DFT results

When monoclinic CuSnTeO6 (space group C2/c) is calculated with r2SCAN+U, the conventional cell volume (36 atoms) is 424.1 Å³.

We ran rSCAN on tetragonal Mn2CuCoSe4 (space group P-42m) (remark: doubtful) and found that its unit cell volume is 183.0 Å³ and its number of atoms in the cell is 8.

When BaV3O8 (space group P21/m) is calculated with r2SCAN+U+rVV10, the conventional cell volume (Z = 2) is 317.3 Å³.

When SrZn2F6 (space group P-31m) is calculated with DFT-r2SCAN, the conventional cell volume is 127.2 Å³ and the number of atoms in the cell is 9.

We ran DFT-PBEsol on triclinic Li2HgSnS2Te2 (space group P1) and found that its conventional cell volume (16 atoms) is 434.2 Å³.

When orthorhombic MnNiAl2 (space group Pmma) is calculated with DFT-r2SCAN, the volume of the conventional unit cell is 102.2 Å³, the number of atoms in the cell is 8 and the volume per atom is 12.77 Å³.

We ran rigid-ion Morse (force field) on monoclinic magnesium zirconate (space group Cm) and found that its cell volume V (Z = 6) is 364.9 Å³.

When BaIn2RuO6 (space group P63/mmc) is calculated with DFT-r2SCAN, the conventional cell volume (Z = 2) is 305.8 Å³.

We ran DFT-r2SCAN on orthorhombic Ag2PtZrO5 (space group Pnma) and found that its unit-cell volume (36 atoms) is 488.9 Å³.

When orthorhombic Pd2AuIn2 (space group Cmc21) is calculated with DFT-r2SCAN, the unit cell volume (Z = 4) is 362.0 Å³.

We ran DFT (LDA) on trigonal SrMg5P4 (space group P-3m1) and found that its unit cell volume is 203.3 Å³ and its number of formula units Z is 1.

When monoclinic AgCd(NO2)3 (space group C2) is calculated with DFT-r2SCAN, the unit cell volume is 333.5 Å³ and the number of atoms in the cell is 22.

When orthorhombic CaInAl (space group Pnma) is calculated with DFT-r2SCAN, the unit cell volume (Z = 4) is 296.9 Å³ and the volume per atom is 24.74 Å³.

We ran r2SCAN+rVV10 on cubic cadmium arsenide (space group Pn-3m) and found that its volume of the conventional unit cell (Z = 2) is 255.5 Å³ and its volume per atom is 25.55 Å³.

When monoclinic Sc2Au2Zn3 (space group C2/m) is calculated with DFT-r2SCAN, the cell volume is 245.6 Å³ and the number of atoms in the cell is 14.

We ran PET-OMat-S (machine-learned potential) on tetragonal Mn5Fe4Rh (space group P4/mmm) and found that its cell volume is 116.4 Å³, its number of formula units Z is 1 and its volume per atom is 11.64 Å³.

We ran AM05 on W2AlInO8 (space group Cm) and found that its cell volume is 263.2 Å³ and its number of formula units Z is 2.

When tetragonal SrCa2Si (space group P4/mmm) is calculated with DFT-HSE06, the unit cell volume is 139.3 Å³ and the number of atoms in the cell is 4.

We ran PBE+D3(BJ) on cubic silicon disulfide (space group Pa-3) and found that its unit cell volume is 183.3 Å³ and its number of atoms in the cell is 12.

We ran optB86b-vdW on orthorhombic IrPdGeSi (space group Pmn21) and found that its conventional cell volume is 122.7 Å³ and its number of atoms in the cell is 8.

When orthorhombic RbHPo (space group Amm2) is calculated with PET-MAD-S 1.6 (machine-learned potential), the unit cell volume (Z = 4) is 407.9 Å³ and the volume per atom is 33.99 Å³.

When minium (red lead) is calculated with LAK, the unit cell volume is 549.1 Å³ and the number of formula units Z is 4.

We ran DFT-r2SCAN on hexagonal ZrFe3 (space group P63/mmc) and found that its unit cell volume is 343.2 Å³ and its number of formula units Z is 6.

When cubic NbW3 (space group Fm-3m) is calculated with DFT-PBEsol, the volume of the unit cell (Z = 4) is 256.9 Å³ and the volume per atom is 16.06 Å³.

We ran r2SCAN0 on γ-lithium aluminate and found that its volume of the conventional unit cell (16 atoms) is 163.4 Å³.

We ran r2SCAN+rVV10 on trigonal RuPoBr6 (space group P-31c) and found that its cell volume V is 485.6 Å³ and its number of atoms in the cell is 16.

When cubic Ba3SrCa4 (space group Im-3m) is calculated with DFT-r2SCAN, the volume of the unit cell is 852.6 Å³ and the number of formula units Z is 2.

When triclinic C8H10N4NiO6S2 (space group P-1) is calculated with r2SCAN+rVV10, the volume of the conventional unit cell (31 atoms) is 297.6 Å³.

We ran MACE-MPA-0+D3(BJ) (machine-learned potential) on HfPtS2Se2 (space group P2/m) and found that its volume of the conventional unit cell (Z = 1) is 125.6 Å³.

We ran DFT-r2SCAN on cubic KSbKr2F6 (space group Fm-3m) and found that its cell volume is 826.8 Å³ and its number of atoms in the cell is 40.

We ran DFT-PBEsol on hexagonal Sc10As3Te3 (space group P-62m) and found that its unit cell volume (Z = 1) is 324.3 Å³.

We ran DFT-PBEsol on TiCoGe2 (space group Pmn21) and found that its conventional cell volume is 111.5 Å³ and its number of atoms in the cell is 8.